| crystal | space group | theory | remark | result |
|---|---|---|---|---|
| Ga4SiO8 | C2/m | HSE06 hybrid DFT | - | volume of the unit cell 272.0 Å³; number of formula units Z 2 |
| K₄SiS₄ | P4₂/nmc, #137 | r²SCAN+rVV10 | - | volume of the unit cell 499.5 Å³; number of formula units Z 2 |
| HgBiS₂ | P3m1, #156 | PET-OMAD-S (machine-learned potential) | - | volume of the unit cell 109.2 Å³; number of formula units Z 1 |
| Hf3AlN | Cmcm | r2SCAN meta-GGA | - | volume of the unit cell (20 atoms) 332.4 Å³; volume per atom 16.62 Å³ |
| LiScIn2 | P4/mmm | DFT (PBEsol) | - | volume of the unit cell (4 atoms) 79.76 Å³ |
| BaAg2Sb2 | I4/mmm | r²SCAN+rVV10 | - | volume of the unit cell (Z = 2) 272.4 Å³; volume per atom 27.24 Å³ |
| AlInGa₄Te₃S₃ | Cm, #8 | HSE06+D3 | - | volume of the unit cell 641.4 Å³; number of atoms in the cell 24 |
| Sc₅MgAl₄ | P4/mmm, #123 | r2SCAN meta-GGA | - | volume of the unit cell (10 atoms) 199.1 Å³; volume per atom 19.91 Å³ |
| Fe6CoPd5 | P4/mmm | EAM (force field) | - | volume of the unit cell 157.0 Å³; number of atoms in the cell 12 |
| tantalum monohydride | Cccm, #66 | r2SCAN meta-GGA | - | volume of the unit cell (8 atoms) 81.55 Å³ |
| Al₅Ga₃N₈ | P4̄, #81 | DFT (PBE) | - | volume of the unit cell 176.9 Å³; number of formula units Z 1 |
| Nb₂Ni | I4/mcm, #140 | optB88-vdW | - | volume of the unit cell 188.6 Å³; number of atoms in the cell 12 |
| CuMgGaSe3 | Cm | r²SCAN+rVV10 | - | volume of the unit cell 276.2 Å³; number of atoms in the cell 12; volume per atom 23.02 Å³ |
| KMgP | P4/nmm | DFT (PBEsol) | - | volume of the unit cell 147.1 Å³; number of formula units Z 2 |
| Ir₇Cu | Fm3̄m, #225 | OFR2 | - | volume of the unit cell 445.0 Å³; number of formula units Z 4 |
| FeAs₃ | P1̄, #2 | r2SCAN meta-GGA | - | volume of the unit cell 568.0 Å³; number of formula units Z 8; volume per atom 17.75 Å³ |
| SnGeSe2 | Pmc21 | r²SCAN+rVV10 | - | volume of the unit cell 202.4 Å³; number of atoms in the cell 8 |
| Al2In4SbAs4P | P1 | DFT (PBEsol) | - | volume of the unit cell 320.7 Å³; number of formula units Z 1 |
| Y₄AsBiSb₂ | Cmmm, #65 | mBEEF | - | volume of the unit cell 461.1 Å³; number of formula units Z 2 |
| rhodium ditelluride | Pnnm, #58 | PET-OMat-S (machine-learned potential) | - | volume of the unit cell (6 atoms) 146.6 Å³ |
| Ba2TiSnO6 | P4/mmm | DFT-LDA | - | volume of the unit cell 130.6 Å³; number of formula units Z 1; volume per atom 13.06 Å³ |
| ZrAs₂Se₅ | P3̄m1, #164 | r²SCAN+rVV10 | - | volume of the unit cell (8 atoms) 193.6 Å³ |
| Ta₂Nb₂MoWP₆ | Amm2, #38 | SevenNet-0 (machine-learned potential) | - | volume of the unit cell (24 atoms) 370.8 Å³ |
| KO₃Cl phase II | - | HSE06 hybrid DFT | doubtful: it relaxed to a cell whose proportions differ from the given one's by over 8% | volume of the unit cell (hexagonal axes, 15 atoms) 258.6 Å³ |